Calculated properties

Crystal, Space group, Functional, Cell volume [Å³], Number of formula units Z
Tl6Fe3Br14 (thallium iron bromide), P1, r2SCAN+U+rVV10, 748.6, 1
C15H16N4O2, Cc, r2SCAN+rVV10, 1406, 4